DFT results

When YAuIn in P-62m is calculated with r2SCAN, the PDOS(EF) of yttrium 4d orbitals per eV per atom of Y is 0.51, the PDOS(EF) of gold 5d orbitals per eV per atom of Au is 0.053, the PDOS(EF) of indium 5s orbitals per eV per atom of In is 0.023 and the PDOS(EF) of indium 5p orbitals per eV per atom of In is 0.27.